Computed values

When Li4Be3(AsO4)3Cl (P-43n) is calculated with DFT (r2SCAN), the isochoric heat capacity (50 K) is 44 J/(mol K), the isochoric heat capacity (100 K) is 131 J/(mol K), the isochoric heat capacity (200 K) is 281 J/(mol K), the isochoric heat capacity (298 K) is 380 J/(mol K), the isochoric heat capacity (600 K) is 506 J/(mol K) and the isochoric heat capacity (1000 K) is 547 J/(mol K).
When BaFe₂GeN₂ (P2₁/m, No. 11) is calculated with DFT (r2SCAN), the energy above hull is 135 meV/atom, the cohesive energy is 4.46 eV/atom, the states at Fermi level is 0.25 per eV per atom, the unenhanced Sommerfeld coefficient is 3.48 mJ/(mol K²) and the density is 5.24 g/cm³.